Simulation summary

compound, space group, functional, result
rhombohedral CsZnBr₃, "R3m, no. 160", r²SCAN, "unit cell volume (hexagonal axes, 15 atoms) 544.2 Å³; volume per atom 36.28 Å³"
tetragonal Ga₃AsSb₂, "I-4m2, no. 119", PET-OMat-S (machine-learned potential), unit cell volume (12 atoms) 334.7 Å³
Bi3Se4, R-3m, GFN1-xTB (tight binding), "unit cell volume (hexagonal axes, 21 atoms) 542.2 Å³"
Cs2SnF3Br, I4mm, GGA-PBEsol, unit cell volume (14 atoms) 412.4 Å³
monoclinic AgTcF₇, "Pc, no. 7", r2SCAN+rVV10, unit cell volume (36 atoms) 519.5 Å³; volume per atom 14.43 Å³
InS, C2/m, PET-OMAD-S+D3(BJ) (machine-learned potential), unit cell volume (8 atoms) 169.5 Å³; volume per atom 21.19 Å³
La3Pt2NiSn3, P-62m, r²SCAN, unit cell volume (9 atoms) 210.5 Å³; volume per atom 23.39 Å³
monoclinic YCuOS, "P2₁, no. 4", r²SCAN, unit cell volume (Z = 4) 325.8 Å³
monoclinic MgPb₄SnS₆, "P2/m, no. 10", SevenNet-l3i5 (machine-learned potential), unit cell volume (12 atoms) 302.7 Å³; volume per atom 25.23 Å³
hexagonal Cr₃Fe₃Ge₂, "P-6m2, no. 187", MACE-MPA-0 (machine-learned potential), unit cell volume 94.02 Å³; number of formula units Z 1
tetragonal RhAg₄, "I4/m, no. 87", GGA-PBEsol, unit cell volume (Z = 2) 159.5 Å³
tetragonal LuNbO₄, "I4₁/amd, no. 141", MACE-MPA-0 (machine-learned potential), unit cell volume (24 atoms) 345.3 Å³; volume per atom 14.39 Å³
monoclinic Ca₂ScIn₂GaO₈, "Cm, no. 8", HSE, unit cell volume (Z = 2) 372.7 Å³; volume per atom 13.31 Å³
ScCd2Zn, Fm-3m, r²SCAN, unit cell volume (16 atoms) 305.4 Å³
orthorhombic Rb₂AuVSe₄, "Fddd, no. 70", r2SCAN+rVV10, unit cell volume 1900 Å³; number of atoms in the cell 64; volume per atom 29.68 Å³
rhombohedral TlMgZnBO₃Br₂, "R3, no. 146", r²SCAN, unit cell volume (hexagonal axes) 626.6 Å³; number of atoms in the cell 27; volume per atom 23.21 Å³